DFT results

Compound, Space group, Functional, Result
C14H15N3OS, #4, r2SCAN+rVV10, electric field gradient Vzz at O -14.6 ×10²¹ V/m²; quadrupole asymmetry parameter for oxygen 0.35; magnitude of e²qQ/h at the O site 9.02 MHz; frequency of the uppermost O NQR line 2.64 MHz; electric field gradient Vzz at S 15.9 ×10²¹ V/m²; quadrupole asymmetry parameter for sulfur 0.44
Zr2Rh5InB2, #127, r2SCAN, unscreened free-carrier plasma energy ħω_p 3.96 eV; minimum unscreened plasma energy over polarizations 1.92 eV; lowest-energy plasmon 13.46 eV; solar absorptance at zero transmittance 46 %; visible light transmittance of a 10 nm film 26 %; hyperbolic window width 0.00 eV